Calculated properties

compound & symmetry & system & functional & remark & highest phonon wavenumber at q = 0 (without LO–TO splitting) [cm⁻¹] \\
\hline
niobium molybdenum nitride NbMoN$_2$ & Pmm2 & - & PET-OMat-S (machine-learned potential) & without LO-TO splitting & 600 \\
scandium tantalate & I$\bar{4}$m2 & - & MACE-MPA-0 (machine-learned potential) & without LO-TO splitting & 643 \\
calcium zinc arsenide CaZn$_2$As$_2$ & P$\bar{3}$m1 & under 2 GPa & DFT-PBEsol & without LO-TO splitting & 222 \\
TiMo2 & I4/mmm & - & DFT-r2SCAN & without LO-TO splitting & 269 \\